crystal & space group & case & functional & remark & result \\
\hline
C2PCl9 & R-3m, No. 166 & - & r²SCAN+rVV10 & - & mean atoms-in-molecules (AIM) basin volume for C 6.7 Å^3; mean atoms-in-molecules (AIM) basin volume for P 7.4 Å^3; mean atoms-in-molecules (AIM) basin volume for Cl 27.2 Å^3 \\
Y2CuZnAs2O2 & P-4m2, No. 115 & +2.4% equibiaxial strain in (110), other strain components zero & MACE-MPA-0 (machine-learned potential) & - & lowest zone-center optical phonon frequency (negative if imaginary) 47.87 cm-1 \\
tricopper nitride & Pm-3m, No. 221 & Nb_Cu, sublattice concentration 1/24 & OFR2 & doubtful: it includes the strain energy of another functional's geometry & substitution energy 0.9 eV \\
titanium monosilicide & Cmcm, No. 63 & phosphorus dissolved at low concentration & r2SCAN meta-GGA & it replaces Si; with a chemical potential of -0.54 eV for the replaced atom & solution energy relative to the elemental solute -0.99 eV \\
SmAlO3 & Pnma & at 600 K & r2SCAN meta-GGA & - & a-axis κph within one 100 nm crystallite 3.8 W m⁻¹ K⁻¹; phonon thermal conductivity in the b direction inside one 100 nm grain 3.5 W m⁻¹ K⁻¹; c-axis κph within one 100 nm crystallite 3.9 W m⁻¹ K⁻¹ \\
BaMn3(PO4)3 & Imma & at 600 K & r²SCAN+U & - & phonon thermal conductivity along the a axis 1.8 W m⁻¹ K⁻¹; b-direction phonon thermal conductivity kph 1.5 W m⁻¹ K⁻¹; lattice thermal conductivity along the c axis 2.1 W m⁻¹ K⁻¹ \\
Zr3O3N2 & Cmcm, No. 63 & - & r2SCAN meta-GGA & - & high-frequency relative permittivity 5.36; ε_ion 13.6; refractive index (RI) 2.32; birefringence magnitude 0.237; below-gap reflectance 0.158; electronic polarizability 16.2 Å³ per formula unit \\
Ca2Ag6Ga & R-3m, No. 166 & - & r2SCAN meta-GGA & - & single-crystal elastic constant C11 97.9 GPa; single-crystal elastic constant C12 52.2 GPa; single-crystal elastic constant C13 56.9 GPa; single-crystal elastic constant C33 103 GPa; single-crystal elastic constant C44 20.5 GPa; single-crystal elastic constant C14 5.7 GPa \\
potassium orthogermanate & P-1, No. 2 & - & r2SCAN meta-GGA & - & ω_max 733 cm-1; highest zone-center longitudinal optical phonon frequency 733 cm-1; average phonon frequency 259 cm-1; Debye temperature from the mean phonon frequency 496 K; largest frequency gap in the phonon band structure 230 cm-1; phonon zero-point energy EZP 48.1 meV per atom \\
SrIn4AgPd2 & Immm, No. 71 & - & HISS & - & lowest zone-center optical phonon frequency (negative if imaginary) 46.44 cm-1 \\
WSe2 & P-6m2 & - & r²SCAN+SOC & The undoped crystal's own electrons and holes change the coefficient by 10 μV/K or more up to 10¹⁸ per cm³ at 900 K, and the second set's often at heavier doping and lower temperature too. Those values hang on the gap, and on giving electrons and holes the same relaxation time. r2SCAN usually makes a gap too narrow. HSE06 gives these bands a gap of 1.46 eV & Sa (undoped, 600 K) -79 μV K⁻¹; Sa (undoped, 900 K) -48 μV K⁻¹ \\
Rb2Zn2AsP & P-6m2, No. 187 & V_Zn, crystallographic site 1f, x/a = 2/3, y/b = 1/3, z/c = 0.5 & r²SCAN+rVV10 with HSE06 band edges & further charges may be stable & no. of unpaired e⁻ (charge -1) 1; no. of unpaired e⁻ (charge -2) 0.00 \\
Mo3B2 & P4/mbm, No. 127 & - & r²SCAN with the coupling to phonons & - & r2SCAN electronic specific heat coefficient γ, including any spin-orbit correction 9.01 mJ/(mol K²) \\
Fr2Sn3Te5 & C2/m, No. 12 & - & r²SCAN+rVV10 & - & mean atoms-in-molecules (AIM) basin volume for Fr 45.5 Å^3; mean atoms-in-molecules (AIM) basin volume for Sn 28.1 Å^3; mean atoms-in-molecules (AIM) basin volume for Te 48.9 Å^3 \\
Mg2TaN3 & Cmc21 & - & DFT-LDA & - & volume per atom 13 Å³ per atom \\
Rb3Np3ZrS8 & R-3m, No. 166 & - & r²SCAN+rVV10 & - & first-neighbor distance r(Zr–S) 2.61 Å; first-neighbor distance r(Np–S) 2.79 Å; first-neighbor distance r(Rb–S) 3.31 Å \\
Hf2CuSi2(112) & C2/m, No. 12 & - & r2SCAN meta-GGA & - & surface energy per unit area 1.9 J m⁻² \\
YCo2SiP & I4mm & - & r2SCAN meta-GGA & - & logarithmic volume derivative of the magnetic moment 1.52; hydrostatic bulk modulus 154 GPa \\
Ca3MgBr8 & R-3m, No. 166 & - & r²SCAN+SOC & - & valence-band spin-splitting energy 0.00 meV; k-linear spin-splitting coefficient of the valence band 0.00 eV Å; conduction-band spin splitting 0.00 meV; spin-splitting coefficient α for conduction electrons 0.00 eV Å \\
BaPdPtAl2 & P4/nmm & - & r2SCAN meta-GGA & - & ⟨q_Bader⟩(Ba) 1.24 e; ⟨q_Bader⟩(Pd) -1.58 e; ⟨q_Bader⟩(Pt) -2.77 e; ⟨q_Bader⟩(Al) 1.55 e \\
Y3Ir2In3 & P-62m, No. 189 & - & r2SCAN meta-GGA & metallic, and in good metals electrons carry most of the heat & Wiedemann–Franz estimate of κe at T = 300 K 14 W m⁻¹ K⁻¹; ratio of bulk to shear moduli (K/G) 2.35; longitudinal acoustic velocity 3.99 km s⁻¹; transverse speed of sound 2.08 km s⁻¹; vm 2.33 km s⁻¹; θD 244 K; minimum phonon thermal conductivity 0.56 W m⁻¹ K⁻¹ \\
Ga2S2Te & Cc, No. 9 & - & r2SCAN meta-GGA & - & orientationally averaged effective hole mass (harmonic average) 0.670 m_e \\
MgRuGa & Pmmm & - & SOGGA & - & formation energy from the elements -0.1 eV/atom \\
Fe4AuAl5 & P4/mmm, No. 123 & - & r2SCAN meta-GGA & - & mean atoms-in-molecules (AIM) basin volume for Fe 18.0 Å^3; mean atoms-in-molecules (AIM) basin volume for Au 23.3 Å^3; mean atoms-in-molecules (AIM) basin volume for Al 6.9 Å^3 \\
MoSe3 & P21/c & - & SOGGA & - & density of states N(E) averaged over approximately EF ± 0.4 eV 0.437 states/eV per atom \\
Sr2La2O2Te3 & C2/m & - & HISS & - & average electron effective mass 0.48 m_e \\
terbium tritelluride & Cmcm, No. 63 & - & r²SCAN+rVV10 & - & absorptive part of the interband relative permittivity at 3 eV 7.8; absorptive part of the interband relative permittivity at 5 eV 11 \\
Sr(OH)Cl & P63mc & - & r2SCAN meta-GGA & - & valence-band separation Ev1 − Ev2 0.00 eV \\
Y8Ge5P & I-4, No. 82 & - & r2SCAN meta-GGA & - & principal EFG component Vzz at the P site 3.75 ×10²¹ V/m²; asymmetry parameter η of the P EFG tensor 0.00 \\
GaAl2N3 & Cm, No. 8 & Mg_Al, Wyck. 2a, frac. coords. 0.39 0 0.28, most defect-favoring growth limit & r²SCAN with HSE06 band edges & further charges may be stable & energy of defect formation with the Fermi level at the gap centre 0.54 eV \\
C18H14N4 & P-1, No. 2 & - & r²SCAN+rVV10 & - & valence-band separation Ev1 − Ev2 0.09 eV \\
Cu2Ta4O11 & C2/c & (11-1) surface & r2SCAN meta-GGA & - & surface energy per unit area 1.1 J m⁻² \\